Computed values

We ran r2SCAN+rVV10 on BaAcON (space group Pca2₁, #29) and found that its number of 2p electrons per oxygen atom in filled states is 5.1, its O 2p-band center vs. VBM (occupied states) is -2.90 eV, its number of 2p electrons per nitrogen atom in filled states is 4.0 and its N 2p-band center vs. VBM (occupied states) is -1.17 eV.